Computed values

ZrTeSe4 in P2/m; r2SCAN+rVV10 (remark: without LO-TO splitting); ω_max(Γ): 240 1/cm